EuPd2Al3 (P6/mmm) by DFT (r2SCAN) => Vzz at the Pd nucleus 5.93 ×10²¹ V/m², asymmetry parameter η of the Pd EFG tensor 0.70, magnitude of the Pd quadrupole coupling constant 94.6 MHz, max. NQR freq. (Pd) 26.3 MHz